We ran PBEsol+DMFT on TaVN(11-20) surface (P3m1) (6.0 Å thick film) and found that its electronic heat capacity coefficient γ is 9.987 mJ/(mol K²).